DFT results

Crystal	Space group	Functional	Cell volume (Z = 2) [Å³]	Volume per atom [Å³]
MgCd3Zn2Se6	Cm, No. 8	HSE06 hybrid DFT	637.1	26.55